Simulation summary

Calculations on Na4SrSi3O9 (space group #155) with DFT-r2SCAN yield an ordinary index of refraction no (E ⊥ c) of 1.588 and a refractive index for polarisation parallel to the c-axis of 1.580.

Calculations on Zn3Sn2O7 (space group #36) with DFT-r2SCAN yield a na of 2.096, a refractive index nb (E ∥ b) of 2.098 and a refractive index for polarisation parallel to the c-axis of 2.115.